Calculated properties

CaI2 on Sb2Te3 was studied in r²SCAN+rVV10, where its binding energy equals 9.98 meV/Å², its spacing equals 3.80 Å and its interface dipole equals -0.0830 eV.
Within DFT-r2SCAN, Cu3B7O13Br (F-43c, cubic) is found to have a rms displacement along one axis at 0 K (Cu) of 0.048 Å, a rms displacement along one axis at 0 K (B) of 0.050 Å, a rms displacement along one axis at 0 K (O) of 0.048 Å and a rms displacement along one axis at 0 K (Br) of 0.051 Å.
Within HISS, CuMn4GaSe8 (I-4m2, tetragonal) is found to have a largest spin moment on one atom of 4.232 μB.
GaCrCl2F (P4/mmm, tetragonal) was studied in r²SCAN+U, where its electron density of states mass equals 0.34 m_e, its effective density of conduction states at 300 K equals 5e+18 per cm³, its distance to the next conduction band of its spin equals 0.34 eV, its hole mass equals 1.9 m_e, its hole density of states mass equals 5.2 m_e and its effective density of valence states at 300 K equals 3e+20 per cm³.
Within DFT-HSE06, silver gallium selenide (110) grown on cadmium germanium arsenide (110) (remark: not checked against measurements) is found to have a valence offset (film less substrate) of -0.65 eV and a conduction offset (film less substrate) of 0.29 eV.
Ca2MgZn2 (Immm, orthorhombic) was studied in DFT-r2SCAN, where its width of hyperbolic range equals 0.00 eV and its mean interband ε2 from 800 to 2500 nm equals 39.
Within DFT-r2SCAN, Sc6ZnAs2 (P-62m, hexagonal) is found to have a colour CIELAB (L*) of 72, a colour CIELAB (a*) of 3, a colour CIELAB (b*) of 12 and a colour CIELAB (C*) of 12.
Within Boltzmann equation in r²SCAN, MgAs2O6 (P-31m, trigonal) (temperature: 300) is found to have a mean lattice thermal conductivity at 300 K by the Boltzmann equation in r2SCAN of 19.66 W/(m K), a lattice thermal conductivity in its worst direction at 300 K by the Boltzmann equation in r2SCAN of 9.36 W/(m K), a ratio of the best direction's lattice thermal conductivity to the worst's at 300 K by the Boltzmann equation in r2SCAN of 2.65, a mean width of the phonons, as a share of their frequency, at 300 K by the Boltzmann equation in r2SCAN of 0.89 % and a share of the lattice thermal conductivity that is tunnelling between modes at 300 K by the Boltzmann equation in r2SCAN of 1.45 %.
Within DFT-r2SCAN, MgPd9Te2 (P4/mmm, tetragonal) is found to have an interband ε2 (3 eV) of 12 and an interband ε2 (5 eV) of 5.8.
CaHg2Zn2S5 (R3m, rhombohedral) was studied in DFT-HSE06, where its computed smallest direct gap equals 1.702 eV.
VRu2 (Immm, orthorhombic) was studied in DFT-r2SCAN, where its lowest optical phonon at the zone centre (negative if imaginary) equals 76.07 cm⁻¹.
Ba4Ti3SnS12 (I4mm, tetragonal) was studied in DFT-PBEsol, where its formation energy equals -1.5 eV/atom.
Within r²SCAN+rVV10, Ca3Ag3Zn8(010) (Immm, orthorhombic) is found to have a surface energy of 1.1 J/m2.
Within SevenNet-0 (machine-learned potential), Mn3Pb (Pm-3m, cubic) (remark: not the ground state) is found to have a lowest optical phonon at the zone centre (negative if imaginary) of 121.3 cm⁻¹.
A rubidium-on-lithium antisite in Rb5LiO2Te (P4/mmm, tetragonal) was studied in r²SCAN+rVV10 with HSE06 band edges, where its zero phonon line (electron capture at charge +1) equals 1.32 eV, its relaxation energy (electron capture at charge +1) equals 0.47 eV, its mean phonon energy (electron capture at charge +1) equals 31 meV, its lower bound on the Huang Rhys factor (electron capture at charge +1) equals 15.2 and its emission peak if radiative (electron capture at charge +1) equals 0.85 eV.
MoRuP2 (P63/mmc, hexagonal) was studied in DFT-r2SCAN, where its states at the Fermi level per eV per atom of its element (Mo 4d) equals 0.25, its states at the Fermi level per eV per atom of its element (Ru 4d) equals 0.97 and its states at the Fermi level per eV per atom of its element (P 3p) equals 0.13.